| crystal | space group | system | functional | net magnetic moment μ [Bohr magnetons per atom] |
|---|---|---|---|---|
| Ga2Ti2O7 | I4/m | - | r²SCAN | 0.00 |
| Sc$_{3}$CoRh$_{2}$Pt$_{6}$ | C2/m, No. 12 | biaxially strained by -1.2% in the (001) plane | BEEF-vdW | 0.17 |
| Ba$_{6}$AgIn | I4/mmm, No. 139 | - | r²SCAN | 0.00 |
| Co$_{2}$Pt | - | (001) film, approx. thickness 11 Å, Fe instead of the outermost Co | r²SCAN | 1.60 |